With PBE0@PBE, we obtain for the (010) monoclinic ZrS2 surface (P21/c) (12.7 Å thick film) a calculated smallest direct gap of 2.736 eV.
Calculations on rhombohedral Li2UO4 (R-3m) with r2SCAN+U yield a net moment of 0.0 μB/atom.